First-principles data

formula; space group; functional; result
Li3Mg; Fm-3m; LDA; volume of the unit cell (Z = 4) 302.7 Å³
HfZr3O8; Pmm2; MACE-MPA-0 (machine-learned potential); "cell volume V 139.8 Å³; number of formula units Z 1"
Sc3Co2Zn; P4/mmm; GGA-PBEsol; "unit cell volume 94.15 Å³; number of atoms in the cell 6"
MoW3; R-3m; GGA-PBE; "conventional cell volume (hexagonal axes) 192.6 Å³; number of formula units Z 3"
TeP2O6Cl2; P-3; r2SCAN+D3(BJ); "unit cell volume 212.7 Å³; number of formula units Z 1; volume per atom 19.34 Å³"
NaSbSSe; R3m; GGA-PBE; "volume of the conventional unit cell (hexagonal axes, Z = 3) 298.1 Å³; volume per atom 24.84 Å³"
La3Ni2Ga2; Pbcm; r²SCAN; "unit cell volume 626.1 Å³; number of formula units Z 4"
Na2CdF6; Fm-3m; LDA; "cell volume V (Z = 4) 449.3 Å³; volume per atom 12.48 Å³"
AgGa2Si2As5; C2; r²SCAN; conventional cell volume (Z = 2) 448.6 Å³
CsScCdF6; P312; PET-MAD-S 1.6 (machine-learned potential); "cell volume 182.3 Å³; number of formula units Z 1; volume per atom 20.25 Å³"
ZnInGaSeS2Te; P1; GGA-PBEsol; unit-cell volume (Z = 1) 177.0 Å³
Ti6MgS2; P-62m; r²SCAN; "unit cell volume 140.6 Å³; number of atoms in the cell 9"
Pd4Au4Ge; I4/mmm; r2SCAN+rVV10; "volume of the unit cell 287.3 Å³; number of atoms in the cell 18; volume per atom 15.96 Å³"
Fe3ZnB2; C2/m; r²SCAN; "cell volume V 231.1 Å³; number of formula units Z 4; volume per atom 9.630 Å³"
hexagonal La2O2S; P-3m1; GGA-PBE; cell volume V (5 atoms) 100.7 Å³
TaCo5; P-62m; GGA-PBEsol; "unit cell volume 67.32 Å³; number of formula units Z 1"
CoAlCrBSe6; C2/m; r2SCAN+rVV10; conventional cell volume (40 atoms) 766.8 Å³
SiGeC2; Cm; r²SCAN; "unit cell volume 355.1 Å³; number of formula units Z 8"
SnSi2O6; C2; GGA-PBE; "unit-cell volume (18 atoms) 267.4 Å³; volume per atom 14.85 Å³"
Ga3AlSbP3; Pm; GGA-PBEsol; unit-cell volume (8 atoms) 176.6 Å³
B2AsBi; P-4m2; r²SCAN; "volume of the unit cell 67.60 Å³; number of formula units Z 1; volume per atom 16.90 Å³"
oldhamite (CaS); -; PBEsol+D3(BJ); "volume of the conventional unit cell 173.5 Å³; number of atoms in the cell 8"
MgCdTe2; P-3m1; LDA; "volume of the conventional unit cell 314.3 Å³; number of formula units Z 3"
ScOI; P21/c; r2SCAN+D4; volume of the unit cell (12 atoms) 275.3 Å³